First-principles data

Calculations on YAuTeS (P3m1, #156) with DFT-HSE06 yield a calculated VBM–CBM gap of 1.70 eV.